Formula  Space group  Method  Result
K$_2$AsP$_2$  Fmmm, no. 69  r2SCAN+rVV10  P–P nearest-neighbor distance 2.15 Å; d$_{NN}$(As–P) 2.28 Å; d$_{NN}$(K–P) 3.38 Å
Ba$_3$Au$_2$Zn$_2$P$_4$  P-3m1, no. 164  r²SCAN  d$_{NN}$(Zn–P) 2.46 Å; d$_{NN}$(Au–P) 2.50 Å; d$_{NN}$(Ba–P) 3.25 Å
HgSb$_2$  P-3m1, no. 164  r2SCAN+rVV10  Sb–Sb nearest-neighbor distance 2.94 Å; d$_{NN}$(Hg–Sb) 3.12 Å
SrPa$_2$Se$_5$  I4/mcm, no. 140  r2SCAN+rVV10  d$_{NN}$(Pa–Se) 2.84 Å; d$_{NN}$(Sr–Se) 3.33 Å
Ge7Si9  Pm  r²SCAN  Si–Si nearest-neighbor distance 2.35 Å; d$_{NN}$(Ge–Si) 2.39 Å
Li$_2$CaMg$_2$Si$_2$  R-3m, no. 166  r²SCAN  d$_{NN}$(Li–Si) 2.58 Å; d$_{NN}$(Mg–Si) 2.77 Å; d$_{NN}$(Ca–Mg) 3.20 Å
RbNaZnBr4  P21/m  r2SCAN+rVV10  d$_{NN}$(Zn–Br) 2.37 Å; d$_{NN}$(Na–Br) 2.90 Å; d$_{NN}$(Rb–Br) 3.31 Å
Ca$_8$Ir$_2$Cu  Cm, no. 8  r²SCAN  d$_{NN}$(Ca–Ir) 2.86 Å; d$_{NN}$(Ca–Cu) 3.13 Å
ordered Ta$_{0.5}$Nb$_{0.5}$Ni$_7$  P4/mmm, no. 123  r²SCAN  Ni–Ni nearest-neighbor distance 2.47 Å; d$_{NN}$(Nb–Ni) 2.53 Å; d$_{NN}$(Ta–Ni) 2.53 Å
Sc$_3$Cu$_4$  I4/mmm, no. 139  r²SCAN  Cu–Cu nearest-neighbor distance 2.64 Å; d$_{NN}$(Sc–Cu) 2.69 Å
cesium hexafluororhenate(IV)  P-3m1, no. 164  r²SCAN  d$_{NN}$(Re–F) 1.97 Å; d$_{NN}$(Cs–F) 3.13 Å
NiPdBi$_2$  P-3m1, no. 164  r²SCAN  d$_{NN}$(Ni–Bi) 2.73 Å; d$_{NN}$(Ni–Pd) 2.76 Å
Ca$_2$Pt$_2$Ga$_3$Ge  Cm, no. 8  r²SCAN  d$_{NN}$(Pt–Ga) 2.59 Å; d$_{NN}$(Pt–Ge) 2.60 Å; d$_{NN}$(Ca–Pt) 2.92 Å
PmSmO$_2$Cl$_2$  P4mm, no. 99  r²SCAN  d$_{NN}$(Sm–O) 2.31 Å; d$_{NN}$(Pm–O) 2.32 Å; d$_{NN}$(Pm–Cl) 3.08 Å; d$_{NN}$(Sm–Cl) 3.08 Å
BaIrSn$_2$Ge  I4mm, no. 107  r²SCAN  d$_{NN}$(Ir–Ge) 2.39 Å; d$_{NN}$(Ir–Sn) 2.66 Å; d$_{NN}$(Ba–Ge) 3.47 Å
Ca2ScPuO6  P21/c  r²SCAN  d$_{NN}$(Sc–O) 2.11 Å; d$_{NN}$(Pu–O) 2.12 Å; d$_{NN}$(Ca–O) 2.33 Å